DFT results

Within DFT (r2SCAN), Mg3Cu2In (space group No. 123) is found to have a lowest optical phonon frequency at Γ (imaginary shown as negative) of 63.29 cm^-1.